r²SCAN with HSE06 band edges gives a H interstitial in CuMgVO4 in No. 63 a zero phonon line (hole capture at charge 0) of 1.42 eV, a relaxation energy (hole capture at charge 0) of 0.62 eV, a mean phonon energy (hole capture at charge 0) of 65 meV, a lower bound on the Huang Rhys factor (hole capture at charge 0) of 9.5, a classical barrier to nonradiative capture (hole capture at charge 0) of 0.27 eV and an emission peak if radiative (hole capture at charge 0) of 0.81 eV. r²SCAN with HSE06 band edges predicts that N incorporated on the O sublattice in MgGa4O7 in No. 15 (8f (0.2, 0.44, 0.06)) (remark: further charges may be stable) has a zero phonon line (electron capture at charge 0) of 2.28 eV, a relaxation energy (electron capture at charge 0) of 1.15 eV, a mean phonon energy (electron capture at charge 0) of 57 meV, a lower bound on the Huang Rhys factor (electron capture at charge 0) of 20.0, a classical barrier to nonradiative capture (electron capture at charge 0) of 0.28 eV and an emission peak if radiative (electron capture at charge 0) of 1.13 eV. r²SCAN with HSE06 band edges gives Mn on Sb's site in NaBa4Sb3O12 in Im-3m a zero phonon line (electron capture at charge 0) of 1.92 eV, a relaxation energy (electron capture at charge 0) of 1.18 eV, a mean phonon energy (electron capture at charge 0) of 64 meV, a lower bound on the Huang Rhys factor (electron capture at charge 0) of 18.4, a classical barrier to nonradiative capture (electron capture at charge 0) of 0.12 eV and an emission peak if radiative (electron capture at charge 0) of 0.74 eV. r²SCAN with HSE06 band edges gives a Ba monovacancy in Ba6SrZr(BO3)6 in No. 148 (remark: further charges may be stable) a zero phonon line (electron capture at charge -1) of 3.98 eV, a relaxation energy (electron capture at charge -1) of 1.20 eV, a mean phonon energy (electron capture at charge -1) of 84 meV, a lower bound on the Huang Rhys factor (electron capture at charge -1) of 14.3, a classical barrier to nonradiative capture (electron capture at charge -1) of 1.62 eV and an emission peak if radiative (electron capture at charge -1) of 2.78 eV.